Computed values

formula	symmetry	system	theory	hole mobility μ_h at 300 K along the second-highest-mobility axis (AMSET) [cm²/Vs]	POP share of the total hole scattering rate at 300 K (pure crystal) [%]	inverse hole lifetime due to polar phonons in the impurity-free crystal at 300 K [per ps]	AMSET-calculated mobility at 300 K for a hole concentration of 10¹⁹ cm⁻³ [cm²/Vs]	electrical conductivity σ computed with AMSET for 10¹⁹ cm⁻³ hole doping at 300 K [S/cm]	ZT_max (p-type, T = 300 K, κ_ph assumed)
orthorhombic PdGeS3	#51	temperature: 300, carriers: holes, doping: 19	r2SCAN	43	88	38.1	46	74	0.22